Calculated properties

crystal & theory & result \\
\hline
W$_5$Si$_3$(100) [I4/mcm] with a NbAs(001) [I4$_1$md] overlayer & r2SCAN+rVV10 & shortest distance across 2.60 Å \\
P63/mmc Nb2GaC(0001) on R-3m KSmS2(0001) & r2SCAN+rVV10 & shortest distance across 3.60 Å; interface dipole 2.48 eV \\
Dy$_2$O$_3$(110) [Ia$\bar{3}$] with a NiSb$_2$(010) [Pnnm] overlayer & r2SCAN+rVV10 & shortest distance across 2.05 Å; interface dipole 2.26 eV \\
RbMnF$_3$(111) [Pm$\bar{3}$m] with a Ti$_3$AlC$_2$(0001) [P6$_3$/mmc] overlayer & r2SCAN+rVV10 & shortest distance across 2.14 Å; interface dipole 0.46 eV \\
Ge(100) [Fd$\bar{3}$m] with an Al(100) [Fm$\bar{3}$m] overlayer & r2SCAN+rVV10 & shortest distance across 2.62 Å; interface dipole -0.229 eV \\
La$_3$TaO$_7$(001) [Cmcm] with a Sr$_3$P$_2$O$_8$(01$\bar{1}$2) [R$\bar{3}$m] overlayer & r2SCAN+rVV10 & shortest distance across 2.12 Å \\
Ba$_2$TiO$_4$(010) [P2$_1$/c] with a SrGa$_4$(101) [I4/mmm] overlayer & r2SCAN+rVV10 & shortest distance across 2.34 Å; interface dipole 1.44 eV \\
LuN(100) [Fm$\bar{3}$m] with a Pd$_2$Si(10$\bar{1}$0) [P$\bar{6}$2m] overlayer & r2SCAN+rVV10 & shortest distance across 1.82 Å; interface dipole 1.98 eV \\